orthorhombic CrTiHfN3 [Imm2, orthorhombic]; DFT-HSE06; average DOS within approximately ±0.4 eV of the Fermi level: 0.228 states/eV per atom; spin polarization around the Fermi energy: -26.61 %; maximum atom-resolved spin moment: 2.768 μB
CoCu3 [C2/m]; DFT-PBEsol; average DOS within approximately ±0.4 eV of the Fermi level: 0.669 states/eV per atom; spin polarization around the Fermi energy: -48.60 %; highest zone-center phonon frequency of the computed cell: 282.7 1/cm; maximum atom-resolved spin moment: 1.536 μB